Calculated properties

According to r2SCAN + spin-orbit coupling, holes in La2Zr2O7 in Cmc21 (remark: The holes are so heavy that they may hop rather than move in bands, which the calculation assumes) has a largest ratio of power factor to scattering time at 300 K of 8.3 ×10¹⁰ W/(m K² s), a largest ratio of power factor to scattering time at 600 K of 11 ×10¹⁰ W/(m K² s) and a largest ratio of power factor to scattering time at 900 K of 13 ×10¹⁰ W/(m K² s). According to HSE06 + spin-orbit coupling, n-type conduction in SrLa2S2F4 in I4/mmm has a largest ratio of power factor to scattering time at 300 K of 4.6 ×10¹⁰ W/(m K² s), a largest ratio of power factor to scattering time at 600 K of 11 ×10¹⁰ W/(m K² s) and a largest ratio of power factor to scattering time at 900 K of 17 ×10¹⁰ W/(m K² s). At the HSE06 + spin-orbit coupling level, hole transport in AgAlTeS in Cc shows a largest ratio of power factor to scattering time at 300 K of 18 ×10¹⁰ W/(m K² s), a largest ratio of power factor to scattering time at 600 K of 29 ×10¹⁰ W/(m K² s) and a largest ratio of power factor to scattering time at 900 K of 32 ×10¹⁰ W/(m K² s). According to r2SCAN + spin-orbit coupling, electrons in Ti4SnO10 in P-1 has a largest ratio of power factor to scattering time at 300 K of 9.9 ×10¹⁰ W/(m K² s), a largest ratio of power factor to scattering time at 600 K of 23 ×10¹⁰ W/(m K² s) and a largest ratio of power factor to scattering time at 900 K of 31 ×10¹⁰ W/(m K² s).